Computed values

Sc2Cu in Cmcm, No. 63 by DFT (r2SCAN) → energy above hull 68 meV/atom, cohesive energy 4.12 eV/atom, states at Fermi level 0.97 per eV per atom, unenhanced Sommerfeld coefficient 6.87 mJ/(mol K²), density 4.37 g/cm³
Ni7Sn3 in C2/m by DFT (r2SCAN) → energy above hull 77 meV/atom, cohesive energy 4.32 eV/atom, states at Fermi level 0.52 per eV per atom, unenhanced Sommerfeld coefficient 12.3 mJ/(mol K²), density 9.67 g/cm³, formation energy with spin-orbit coupling -0.083 eV/atom
Ni5Si in Cmmm, No. 65 by DFT (r2SCAN) → vibrational entropy (50 K) 6.6 J/(mol K), vibrational entropy (100 K) 35.4 J/(mol K), vibrational entropy (200 K) 102.6 J/(mol K), vibrational entropy (298 K) 154.2 J/(mol K), vibrational entropy (600 K) 253.2 J/(mol K), vibrational entropy (1000 K) 328.2 J/(mol K)
BaCuZn4 in C2/m, No. 12 by DFT (r2SCAN) → energy above hull 110 meV/atom, cohesive energy 2.08 eV/atom, states at Fermi level 0.45 per eV per atom, unenhanced Sommerfeld coefficient 6.42 mJ/(mol K²), density 6.23 g/cm³
a-B-Ca-O (cation ratio B:Ca = 69:31) by r2SCAN+rVV10 (remark: a learned potential made the glass) → vibrational entropy at 300 K 1.76 k_B per atom, zero-point energy 111 meV/atom
CrRh3 in Pm-3m, No. 221 by DFT (r2SCAN) → isochoric heat capacity (50 K) 19.2 J/(mol K), isochoric heat capacity (100 K) 59.2 J/(mol K), isochoric heat capacity (200 K) 86.8 J/(mol K), isochoric heat capacity (298 K) 93.6 J/(mol K), isochoric heat capacity (600 K) 98.0 J/(mol K), isochoric heat capacity (1000 K) 99.2 J/(mol K)
perovskite HoVO3 by r2SCAN+U → isochoric heat capacity (50 K) 14.0 J/(mol K), isochoric heat capacity (100 K) 37.0 J/(mol K), isochoric heat capacity (200 K) 76.0 J/(mol K), isochoric heat capacity (298 K) 96.5 J/(mol K), isochoric heat capacity (600 K) 116.5 J/(mol K), isochoric heat capacity (1000 K) 121.5 J/(mol K)
Nb3VTe8 in P-6m2 by r2SCAN+rVV10 → energy above hull 38 meV/atom, cohesive energy 4.28 eV/atom, states at Fermi level 0.41 per eV per atom, unenhanced Sommerfeld coefficient 11.8 mJ/(mol K²), density 6.91 g/cm³, formation energy with spin-orbit coupling -0.504 eV/atom
NiSbSe in P213, No. 198 by DFT (r2SCAN) → vibrational entropy (50 K) 9.3 J/(mol K), vibrational entropy (100 K) 34.5 J/(mol K), vibrational entropy (200 K) 76.2 J/(mol K), vibrational entropy (298 K) 103.8 J/(mol K), vibrational entropy (600 K) 154.8 J/(mol K), vibrational entropy (1000 K) 192.6 J/(mol K)
CdIn4I6 in P4/mnc, No. 128 by r2SCAN+rVV10 → isochoric heat capacity (50 K) 211 J/(mol K), isochoric heat capacity (100 K) 255 J/(mol K), isochoric heat capacity (200 K) 270 J/(mol K), isochoric heat capacity (298 K) 272 J/(mol K), isochoric heat capacity (600 K) 274 J/(mol K), isochoric heat capacity (1000 K) 274 J/(mol K)
anti-CdI2-type dititanium monoxide (Ti2O) by PBEsol+DMFT → electronic heat capacity coefficient γ 3.039 mJ/(mol K²)
MgNbPd4 in C2/m, No. 12 by DFT (r2SCAN) → energy above hull 79 meV/atom, cohesive energy 4.55 eV/atom, states at Fermi level 0.49 per eV per atom, unenhanced Sommerfeld coefficient 6.96 mJ/(mol K²), density 9.67 g/cm³